Computed values

HSE06 gives α-Cu3(AsO4)2 [#14] a magnitude of the largest Cu magnetic moment within atomic spheres of 0.78 μ_B.
r2SCAN gives rhombohedral LaYMg2Ag4 intermetallic [#166] an interband ε2 at 3 eV of 6.9 and an interband ε2 at 5 eV of 6.8.
r2SCAN gives the (110) surface of Zn2SnGeP4 [I-4] (ending in ZnSnP2 over P, from the bulk band edges) a surface EA of 3.92 eV.
PET-MAD-S 1.6 (machine-learned potential) predicts that tetragonal Cs4Li4PoTe3 [#107] has a polycrystalline shear modulus in the Voigt-Reuss-Hill approximation of 9.60 GPa, a Hill-averaged Young's modulus of 24.26 GPa, a c11 of 36.94 GPa, a c12 of 3.46 GPa, a c13 of 11.39 GPa and a c33 of 27.44 GPa.
r2SCAN predicts that tetragonal Sc5MgIr4 intermetallic [#123] has a B0 of 105 GPa.
RPBE predicts that the cubic rhodium cadmium phosphide Rh3Cd2P(110) surface [#213] (remark: on (110), O next to Cd and Rh, H to Rh) has a RPBE energy of H2O fragments coadsorbed on neighboring sites of -0.21 eV.
LDA predicts that tetragonal K2NaSbO4 [#82] has a c11 of 95.98 GPa, a c12 of 22.66 GPa, a c13 of 34.17 GPa, a c33 of 40.82 GPa and a c44 of 7.84 GPa.
r2SCAN+U with the gap of HSE06, with independent particles gives monoclinic calcium vanadium oxide CaV2O4 [#14] an imaginary refractive index k of the film at 365 nm of 0.28 and a film RI at 365 nm of 2.22.
r2SCAN + spin-orbit coupling gives p-type conduction in orthorhombic AlOCl [#59] a S (300 K, doping 1e+18 cm⁻³) of 682 μV K⁻¹, a S (300 K, doping 1e+19 cm⁻³) of 484 μV K⁻¹, a S (300 K, doping 1e+20 cm⁻³) of 288 μV K⁻¹ and a S (300 K, doping 1e+21 cm⁻³) of 104 μV K⁻¹.
r2SCAN gives HfZr [Pmma] (remark: metallic, and in good metals electrons carry most of the heat) a B/G of 2.00, a longitudinal sound velocity of 4.19 km/s, a shear wave velocity of 2.30 km/s, a mean acoustic wave velocity of 2.56 km/s, a θ_Debye of 268 K and a minimum phonon thermal conductivity of 0.61 W/m·K.
r2SCAN predicts that cubic scandium carbide Sc4C3 [#220] has an average atomic basin volume of scandium from Bader analysis of 10.0 Å³ and an average atomic basin volume of carbon from Bader analysis of 17.8 Å³.
r2SCAN gives elpasolite K2LiAlF6 a static dielectric constant of 6.9.